r2SCAN gives BaNi₃ (#194) a PDOS(EF) of barium 5d orbitals per eV per atom of Ba of 0.15 and a PDOS(EF) of nickel 3d orbitals per eV per atom of Ni of 0.99.

r2SCAN+rVV10 with HSE06 band edges predicts that an antimony-for-tin substitution (SbSn) in Cu₂MgSnTe₄ (#82) (in the growth that favours it most) has a formation energy (EF = Eg/2) of 0.70 eV.